Calculated properties

In2GaAsSb2 (P3m1) | DFT (LDA) | unit cell volume (6 atoms): 178.5 Å³ | volume per atom: 29.74 Å³
lithium strontium nitride (Li4SrN2) (P42/mnm) | DFT-r2SCAN | unit-cell volume: 159.2 Å³ | number of formula units Z: 2
BaPbAlBiO6 (F-43m) | SevenNet-l3i5 (machine-learned potential) | volume of the unit cell: 545.0 Å³ | number of atoms in the cell: 40 | volume per atom: 13.62 Å³
Hg2MgZnSe4 (I-4) | DFT-PBEsol | conventional cell volume (16 atoms): 423.2 Å³ | volume per atom: 26.45 Å³
Cu3BS4 (I-42m) | r2SCAN+rVV10 | unit cell volume (Z = 2): 248.0 Å³ | volume per atom: 15.50 Å³
tin carbide (Sn2C) (Fm-3m) | MS2 | unit-cell volume: 244.3 Å³ | number of atoms in the cell: 12 | volume per atom: 20.36 Å³
barium hafnium niobium selenide (Ba2HfNbSe6) (P4/mmm) | MACE-MPA-0 (machine-learned potential) | cell volume: 277.9 Å³ | number of formula units Z: 1 | volume per atom: 27.79 Å³
tin molybdenum sulfide (SnMoS4) (I41md) | DFT-PBEsol | unit-cell volume: 507.0 Å³ | number of atoms in the cell: 24